Simulation summary

Q: What does DFT-r2SCAN give for IrCo2ScB [P4/mmm]?
A: The average interband ε₂ between 800 and 2500 nm is 24.

Task: estimate the DFT-r2SCAN result for Ru5Zr2ScB2 [P4/mbm].
Answer: average interband ε₂ between 800 and 2500 nm 41

Q: What does DFT-r2SCAN give for Co2Pd4As3 [Amm2]?
A: The average interband ε₂ between 800 and 2500 nm is 35.

Task: estimate the DFT-r2SCAN result for Sn2Al3PdSc3 [P-62m].
Answer: average interband ε₂ between 800 and 2500 nm 21